Simulation summary

We ran r2SCAN+rVV10 on C$_{10}$H$_{10}$Br$_{2}$N$_{6}$O$_{2}$Zn (P2$_{1}$/m, no. 11) and found that its energy separation between the two highest valence bands is 0.00 eV. We ran r2SCAN+rVV10 on Ba$_{2}$Cu$_{2}$HfSe$_{5}$ (C2/m, no. 12) and found that its energy separation between the two highest valence bands is 0.04 eV.